Calculated properties

r²SCAN run on LaCoGa2 (Cmcm) finished: electrons per atom (filled shells, Ga 4s) = 1.1, band centre from the Fermi level (filled shells, Ga 4s) = -6.72 eV, electrons per atom (filled shells, Ga 4p) = 2.1, band centre from the Fermi level (filled shells, Ga 4p) = -3.00 eV
r²SCAN run on BaAuZn (P-6m2) finished: electrons per atom (filled shells, Ba 5p) = 6.0, band centre from the Fermi level (filled shells, Ba 5p) = -14.00 eV, electrons per atom (filled shells, Au 5d) = 9.8, band centre from the Fermi level (filled shells, Au 5d) = -4.68 eV, electrons per atom (filled shells, Zn 3d) = 10, band centre from the Fermi level (filled shells, Zn 3d) = -7.55 eV
r²SCAN run on MgCu8In3 intermetallic (R3m, No. 160) finished: electrons per atom (filled shells, Cu 3d) = 9.8, band centre from the Fermi level (filled shells, Cu 3d) = -3.01 eV, electrons per atom (filled shells, In 5s) = 1.3, band centre from the Fermi level (filled shells, In 5s) = -5.83 eV, electrons per atom (filled shells, In 5p) = 2.6, band centre from the Fermi level (filled shells, In 5p) = -3.69 eV
r²SCAN run on TiVZn6 (P-6m2) finished: electrons per atom (filled shells, Ti 3d) = 3.5, band centre from the Fermi level (filled shells, Ti 3d) = -1.45 eV, electrons per atom (filled shells, V 3d) = 4.3, band centre from the Fermi level (filled shells, V 3d) = -1.36 eV, electrons per atom (filled shells, Zn 3d) = 10, band centre from the Fermi level (filled shells, Zn 3d) = -7.51 eV